Calculations on the (311) surface plane of CaF₂ (Fm3̄m) (4.9 Å thick film) with DFT (PBEsol) yield a surface electron affinity of 1.32 eV.
With DFT (r2SCAN), we obtain for the (110) surface of MgRuO4 (P2/c) (ending in 2 O (out of 3 O) over O (out of 3 O) and O, from the bulk band edges) a surface electron affinity of 6.10 eV.
With hybrid DFT (HSE06), we obtain for the (10-10) surface of Ba3Zn3(TeO6)(PO4)2 (P321) (ending in O over Ba, from the bulk band edges) a surface electron affinity of 1.57 eV.
Calculations on the (110) surface plane of AuKC₂ (P4/mmm) (12.0 Å thick film) with hybrid DFT (HSE06) yield a surface electron affinity of 2.67 eV.